First-principles data

r2SCAN+rVV10 run on ThSe3 [P21/m] finished: barrier height for layer gliding = 3.08 meV/Å^2, sliding barrier ΔE_slide (larger value if there are two inequivalent gaps) = 3.08 meV/Å^2
r²SCAN run on Ni3Si2O5(OH)4 [P31m, No. 157] finished: barrier height for layer gliding = 2.22 meV/Å^2, sliding barrier ΔE_slide (larger value if there are two inequivalent gaps) = 2.22 meV/Å^2
r2SCAN+rVV10 run on Co2TaTe2 [Pbam] finished: barrier height for layer gliding = 0.91 meV/Å^2, sliding barrier ΔE_slide (larger value if there are two inequivalent gaps) = 0.91 meV/Å^2
r2SCAN+rVV10 run on manganese titanium selenide MnTiSe5 [P21/m, No. 11] finished: barrier height for layer gliding = 3.77 meV/Å^2, sliding barrier ΔE_slide (larger value if there are two inequivalent gaps) = 3.77 meV/Å^2
r2SCAN+rVV10 run on 3R-NbS2 finished: barrier height for layer gliding = 1.55 meV/Å^2
optB86b-vdW run on MoTeSe [P-3m1, No. 164] finished: barrier height for layer gliding = 2.01 meV/Å^2, sliding barrier ΔE_slide (larger value if there are two inequivalent gaps) = 4.83 meV/Å^2